VRu$_{5}$ in #65 by DFT-PBEsol → wavenumber of the lowest-lying optical phonon at the Brillouin zone centre (negative if imaginary) 137.3 cm-1